Calculated properties

With HSE, we obtain for a random alloy of HgSe0.381Te0.619 (P3221) an Ec(M) − E_VBM of 1.30 eV.
Calculations on a random mixed crystal of Y0.35In0.65TaO4 (P2/c, #13) with HSE yield an Ec(Γ) − E_VBM of 5.63 eV, an Eg to the CB edge at the BZ-boundary k-point (0, 0.5, 0) of 5.64 eV, a band gap from the valence band maximum to the conduction band edge near k = (0.28, 0.37, −0.37) of 5.81 eV, a band gap from the valence band maximum to the conduction band edge near k = (0.28, 0.48, −0.26) of 5.81 eV, a band gap from the valence band maximum to the conduction band edge near k = (0.27, 0.29, 0.29) of 6.05 eV and a band gap from the valence band maximum to the conduction band edge near k = (0.34, 0.5, 0.36) of 6.20 eV.
With HSE, we obtain for a random mixed crystal of MgSi(P0.25As0.75)2 (I-42d, #122) a band gap from the valence band maximum to the conduction band edge near k = (0.1, 0, 1) of 2.19 eV.